formula; space group; case; theory; remark; result
Zr4Ti2In3N3; C2/c; -; r²SCAN; -; "mean Bader effective charge QB of Zr 1.49 e; mean Bader effective charge QB of Ti 1.38 e; mean Bader effective charge QB of In -0.93 e; mean Bader effective charge QB of N -1.97 e"
potassium strontium plutonium chloride (KSr₂PuCl₈); P2/m, #10; -; r2SCAN+rVV10; -; total magnetic moment per atom 0.42 μB per atom
In2Ti3S6; P-1; -; r²SCAN; -; "indium electric field gradient (Vzz) -6.36 ×10²¹ V/m²; (Vxx − Vyy)/Vzz at the In site 0.45; unsigned quadrupole coupling constant (QCC) of In 119 MHz; frequency of the uppermost In NQR line 19.5 MHz"
alpha-bismuth oxide; P2₁/c, #14; -; r²SCAN; doubtful; electron effective mass m* 1.04 mₑ
titanium tungsten molybdenum carbide (Ti₂WMoC₃); P1, #1; niobium dopant on a molybdenum site, substituted fraction x = 1/4; HISS; -; electronic density of states near the Fermi level (within about 0.4 eV) 0.269 states/eV per atom
Cs2Cu3CrF12; R-3m; -; r2SCAN+U; -; local magnetic moment on Cr 1.67 μ_B
cesium silver thorium selenide (CsAgThSe₃); Cmcm, #63; -; r2SCAN+rVV10 shifted to the HSE06 gap; -; "static refractive index n(0) 2.41; ion-clamped dielectric constant 5.82; refractive index at a wavelength of 589 nm 2.58; optical birefringence (λ → ∞) 0.179; birefringence value (Δn) at λ = 589 nm 0.242; V-number 10"
Cu2HgGeSSe3; Cm; Pt substituting for Cu, 1 in 8; HSE06; -; theoretical energy gap between occupied and unoccupied states 0.000 eV